Simulation summary

| Formula | Symmetry | Method | Remark | Result |
|---|---|---|---|---|
| Rb2AlH4F | P4/mmm | r2SCAN | - | density 2.59 g/cm³; energy above competing phases 35 meV/atom; cohesive energy 2.84 eV/atom |
| Ba3Pb2(BO3)3Cl | C2221 | r2SCAN | - | density 5.74 g/cm³; energy above competing phases -13 meV/atom; cohesive energy 5.78 eV/atom |
| amorphous Ge44In11Se27Te18 | - | r²SCAN+rVV10 | a learned potential made the glass | density 5.318 g/cm³; Young's modulus 34.862 GPa; mean coordination 3.260; mean bond length 2.622 Å; formation energy -0.108 eV/atom |
| Sr2Pa2O7 (strontium protactinium oxide) | No. 74 | r2SCAN | - | density 6.83 g/cm³; cohesive energy 6.97 eV/atom |
| amorphous Ge27As22Se51 | - | r²SCAN+rVV10 | a learned potential made the glass | density 4.48 g/cm³ |
| InSnO3 (indium tin oxide) | No. 162 | r2SCAN | - | density 5.47 g/cm³; energy above competing phases 77 meV/atom; cohesive energy 4.53 eV/atom |
| Cd3P3S2Sc3Se | No. 8 | HSE06 | - | density 3.740 g/cm³; mean distance to the nearest neighbour 2.521 Å; lattice constant a 7.281 Å; lattice constant b 12.62 Å; lattice constant c 7.259 Å; β of the conventional cell 109.5 ° |
| amorphous 90HfO2·10SiO2 | - | r²SCAN+rVV10 | a learned potential made the glass | density 8.672 g/cm³; Young's modulus 148.324 GPa; mean coordination of the cations 6.060; mean bond length 2.070 Å; formation energy -3.646 eV/atom |